First-principles data

Crystal	Symmetry	System	Theory	Remark	Result
BiSnMgLa	Pmmm	-	r²SCAN+rVV10	-	interband contribution to ε$_2$ at 3 eV 12; interband contribution to ε$_2$ at 5 eV 6.6
Ba2La4Ti5O18	R3m	-	DFT (r2SCAN)	-	number of electrons in occupied 3d states per Ti atom 2.0; Ti 3d-band center vs. VBM (occupied states) -3.00 eV; number of electrons in occupied 2p states per O atom 4.9; O 2p-band center vs. VBM (occupied states) -2.01 eV
InMn$_2$K$_3$Cl$_9$	P$\bar{3}$m1	-	r²SCAN+U+rVV10	-	atomic volume 27 Å3/atom
pyrochlore-type La$_2$Zr$_2$O$_7$ (110)/rhombohedral SnSb$_2$Te$_4$ (0001) heterojunction	-	-	r²SCAN+rVV10 with HSE06 band edges	-	VBM of La$_2$Zr$_2$O$_7$ relative to SnSb$_2$Te$_4$ -1.91 eV; CBM of La$_2$Zr$_2$O$_7$ relative to SnSb$_2$Te$_4$ 3.41 eV
Rb2CuRhCl6	Fm-3m	-	DFT (r2SCAN)	-	calculated band-gap energy 0.6 eV
(10$\bar{1}$1)-oriented Pt$_3$Hf$_2$Mg$_2$ surface	R$\bar{3}$m	7.8 Å thin film	hybrid DFT (HSE06)	-	electronic DOS in a window of about ±0.2 eV centered on the Fermi energy 0.372 states/eV per atom
SnInBr$_3$	R$\bar{3}$	-	r²SCAN+rVV10	-	ΔE$_{hull}$ 48 meV/atom; cohesive energy per atom 2.87 eV atom⁻¹; mass density 4.58 g/cc; formation energy with SOC -0.747 eV atom⁻¹
wurtzite ZnO	-	defect pair of Sn at the Zn position and the H interstitial	hybrid DFT (HSE06)	shallow levels aren't counted	minimum stable charge 1 e
Cd$_2$PdCa	Pnma	-	DFT (r2SCAN)	-	volume-normalized absorption cross section of a small nanosphere in water (400–700 nm) 29 μm²/μm³; volume-normalized absorption cross section of a small nanosphere in water (700–1350 nm) 4.6 μm²/μm³
Co$_2$Nd$_2$SiC	Immm	-	DFT (r2SCAN)	-	unscreened Drude ħω_p 1.81 eV; lowest plasmon energy ħω_pl 14.76 eV; solar absorptivity of the opaque material 48 %; T$_{vis}$ of a 10 nm film 30 %; average interband ε₂ between 800 and 2500 nm 36
Ga$_2$Ca$_2$Si	C2/m	-	DFT (r2SCAN)	-	average Ca Bader charge 1.36 e; average Ga Bader charge -0.84 e; average Si Bader charge -1.05 e
ZnAg$_2$SiS$_4$	Pc	at 6 GPa	DFT (r2SCAN)	-	effective mass of electrons 0.24 m_0
Mn$_8$TiZr$_3$	P3m1	-	DFT (r2SCAN)	-	mass density 6.56 g/cc; cohesive energy per atom 4.12 eV atom⁻¹; electronic density of states at the Fermi level N(E$_F$) 0.52 per eV per atom
orthorhombic NbB (001)/monoclinic CuAl (11$\bar{2}$) junction	-	-	r²SCAN+rVV10	-	work of separation (WoS) 3.74 J m-2; shortest interatomic distance across the interface 2.16 angstrom; V$_{CPD}$ -0.95 eV
Ti6C2O	P42/mnm	(001) surface, 13.7 Å film	DFT (r2SCAN)	-	surface formation energy 3.3 J m-2
AlPd$_2$Pr	Pnma	-	DFT (r2SCAN)	-	compression modulus 101 GPa
(001)-oriented Zn$_3$Ru surface	I4/mmm	2 Zn termination above Zn and, on the other side, Zn termination above Ru	DFT (r2SCAN)	-	average surface energy 1.70 J m-2; average isotropic surface stress (positive = tensile) 1.8 N/m
orthorhombic Cu$_2$ZnSiS$_4$ (010)/cubic ZnTe (110) junction	-	-	r²SCAN+rVV10	-	work of separation (WoS) 0.51 J m-2; shortest interatomic distance across the interface 2.52 angstrom; potential step due to the interface dipole -0.02 eV
CmTiO3Cl	C2/m	-	DFT (r2SCAN)	-	calculated band-gap energy 2.9 eV
Rb2HgH4	Pnma	-	r²SCANh	-	calculated band-gap energy 4.4 eV
SnAl$_2$InSe$_6$	C2/c	-	r²SCAN+rVV10	-	principal component of the electric field gradient at the indium site -8.94 ×10²¹ V/m²; In-site field-gradient asymmetry parameter 0.17; magnitude of C$_Q$(In) 167 MHz; highest In NQR frequency 27.7 MHz; principal component of the electric field gradient at the aluminum site 0.68 ×10²¹ V/m²; Al-site field-gradient asymmetry parameter 0.85
(021)-oriented beta-Rb$_2$C$_2$O$_4$ surface	-	O termination above Rb, from the bulk band edges	hybrid DFT (HSE06)	-	surface ionization energy 6.3 eV
Zn$_3$Se$_2$S	Cc	vacancy on the Se sublattice, 4a site at x = 0.38, y = 0.25, z = 0.63, growth conditions giving the lowest defect formation energy	r²SCAN with HSE06 band edges	further charges may be stable	energy of formation for net charge +2 with the electron chemical potential at the VBM -0.60 eV; energy of formation for net charge +1 with the electron chemical potential at the VBM 1.25 eV; energy of formation for net charge 0 with the electron chemical potential at the VBM 2.23 eV
(101)-oriented GaNiSi surface	P4/nmm	-	RPBE	-	OH adsorption energy (RPBE) -0.69 eV
ZnPdRh$_2$Sc$_4$	R$\bar{3}$m	-	DFT (r2SCAN)	-	interband contribution to ε$_2$ at 0.5 eV 101; interband contribution to ε$_2$ at 0.75 eV 43; interband contribution to ε$_2$ at 1 eV 21; interband contribution to ε$_2$ at 1.25 eV 11; interband contribution to ε$_2$ at 1.5 eV 9.0; interband contribution to ε$_2$ at 2 eV 9.2
AgCuHgSiS4	I-4	La on Hg's site, in the growth that favours it most	r²SCAN with HSE06 band edges	-	energy of formation for net charge +1 with the electron chemical potential at the VBM 0.34 eV; energy of formation for net charge 0 with the electron chemical potential at the VBM 1.78 eV; energy of formation for net charge -1 with the electron chemical potential at the VBM 3.79 eV
Zr$_3$Hf	P6$_3$/mmc	-	DFT (r2SCAN)	-	product of resistivity and electron mean free path along the least favourable axis 17.0 ×10⁻¹⁶ Ω m²
C$_{16}$H$_{22}$CdN$_4$O$_8$	P$\bar{1}$	hole carriers	r²SCAN + SOC	-	maximum PF/τ at 300 K 6.2 ×10¹⁰ W/(m K² s); maximum PF/τ at 600 K 7.5 ×10¹⁰ W/(m K² s); maximum PF/τ at 900 K 8.2 ×10¹⁰ W/(m K² s)
tetragonal WSi$_2$ (001)/cubic LaAlO$_3$ (110) junction	-	-	r²SCAN+rVV10	-	shortest interatomic distance across the interface 1.69 angstrom; potential step due to the interface dipole 1.41 eV
(0001)-oriented Zn$_2$Li$_6$P surface	P$\bar{3}$m1	-	DFT (r2SCAN)	on the first side of (0001), next to Li and Zn	energy barrier for dissociating gaseous N$_2$ on the surface (r²SCAN) 0.20 eV; activation barrier E$_a$ for N$_2$(ads) dissociation calculated with the r2SCAN functional 0.78 eV; r²SCAN transition state energy for dissociative chemisorption of N$_2$ 0.20 eV; energy of dissociatively adsorbed N$_2$ with adjacent fragments, using the r²SCAN functional -0.78 eV
monoclinic Ga$_2$O$_3$	-	O self-interstitial	hybrid DFT (HSE06)	further charges may be stable	charge-state transition level (2+/3+) referenced to the VBM 0.35 eV; charge-state transition level (2+/3+) under the CBM 3.86 eV; charge-state transition level (+/2+) referenced to the VBM 0.43 eV; charge-state transition level (+/2+) under the CBM 3.78 eV; charge-state transition level (0/+) referenced to the VBM 1.22 eV; charge-state transition level (0/+) under the CBM 2.99 eV
Nb$_2$NaRbO$_6$	Pm	with the lattice vectors of KNaNb$_2$O$_6$	DFT (r2SCAN)	-	lowest zone-center optical phonon frequency (negative if imaginary) 45.71 1/cm; one-third of the trace of the high-frequency dielectric tensor 4.931; n$_{avg}$ (long-wavelength limit, mean over directions) 2.221